DFT results

## B4 ZnO, pair made of a Li substitutional on Zn and a S substitutional on O (LiZn–SO)
hybrid DFT (HSE06) results
remark: Li_Zn–S_O(+5) can rearrange into a lower defect; Li_Zn–S_O(+5) may not be converged; a level of Li_Zn(0) may be missing; Li_Zn probably holds its hole too weakly here; the host may rearrange around S_O(+2)
association energy (Li_Zn^{0} + S_O^{2+} + 3 h⁺ ⇌ (Li_Zn–S_O)^{5+}, positive if bound): 3.31 eV

## monoclinic Ga2O3, pair made of a Zr substitutional on Ga and H at an interstitial site (Zr_Ga–H_i)
DFT (r2SCAN) results
association energy (Zr_Ga^{+} + H_i^{+} ⇌ (Zr_Ga–H_i)^{2+}, positive if bound): -0.43 eV

## ordered Hf0.5Zr0.5O2 (Pc, #7), pair made of a Si substitutional on Hf and a W substitutional on Hf (SiHf–WHf), chemically ordered alloy
PBE0 results
association energy (Si_Hf^{+} + W_Hf^{2+} ⇌ (Si_Hf–W_Hf)^{3+}, positive if bound): 0.32 eV
association energy (Si_Hf^{0} + W_Hf^{2+} ⇌ (Si_Hf–W_Hf)^{2+}, positive if bound): 0.72 eV
association energy (Si_Hf^{0} + W_Hf^{+} ⇌ (Si_Hf–W_Hf)^{+}, positive if bound): 0.50 eV
association energy (Si_Hf^{0} + W_Hf^{0} ⇌ (Si_Hf–W_Hf)^{0}, positive if bound): 0.08 eV
association energy (Si_Hf^{0} + W_Hf^{-} ⇌ (Si_Hf–W_Hf)^{-}, positive if bound): 0.41 eV

## cubic In2O3, pair made of a Sn substitutional on In and a Sn substitutional on In (SnIn–SnIn)
DFT (r2SCAN) results
association energy (Sn_In^{+} + Sn_In^{+} ⇌ (Sn_In–Sn_In)^{2+}, positive if bound): -0.42 eV